Computed values

r2SCAN run on Li2BaCdSb2 in No. 156 finished: net magnetic moment = 0.00 μB per formula unit
LDA run on RbMoBr6 in No. 166 finished: net magnetic moment = 1.00 μB per formula unit
r2SCAN run on Cu3AsO4 in No. 121 finished: net magnetic moment = 0.00 μB per formula unit
r²SCAN+rVV10 run on K2Pd3S4 in Fddd finished: net magnetic moment = 0.00 μB per formula unit
r²SCAN+rVV10 run on RaAgAs in No. 194 finished: net magnetic moment = 0.00 μB per formula unit
HISS run on CoNi2Ga in No. 123 finished: net magnetic moment = 2.54 μB per formula unit
r²SCAN+rVV10 run on CsP4O6Cl in No. 191 finished: net magnetic moment = 0.00 μB per formula unit
r2SCAN run on Ra2LaTaO6 in No. 87 finished: net magnetic moment = 0.00 μB per formula unit
HSE06+D3(BJ) run on V3S4Se2 in No. 156 (remark: other calculations of this phase find no net moment) finished: net magnetic moment = 3.00 μB per formula unit
r2SCAN run on Sr2CrMoO6 in Fm-3m finished: net magnetic moment = 2.0 μB per formula unit
r2SCAN run on SrAg3GaSe4 in Pnma finished: net magnetic moment = 0.00 μB per formula unit
PBEsol+SOC run on wolframite-type MnMoO4 (remark: not the ground state) finished: net magnetic moment = 5.00 μB per formula unit